Simulation summary

Crystal  Symmetry  Theory  Result
NaSc4P4  P4/nmm  r2SCAN  unit cell volume 381.8 Å³; number of atoms in the cell 18
PaVB4  No. 65  r2SCAN  unit cell volume (Z = 4) 245.8 Å³
ZnTaNbN4  No. 74  PBEsol  unit cell volume 328.5 Å³; number of formula units Z 4; volume per atom 11.73 Å³
KBrF2  No. 194  r2SCAN  volume of the unit cell 190.9 Å³; number of formula units Z 2